Computed values

According to r²SCAN, monoclinic Ti2Nb4C3S3 (space group C2/c) has a field gradient Vzz (Ti) of 1.23 ×10²¹ V/m², a field gradient's asymmetry (Ti) of 0.06, a quadrupole coupling size (Ti) of 7.33 MHz and a highest NQR line (Ti) of 1.57 MHz.

At the r²SCAN level, tetragonal YNi3Si3 (space group I4/mmm) shows an interband ε2 (3 eV) of 13 and an interband ε2 (5 eV) of 8.4.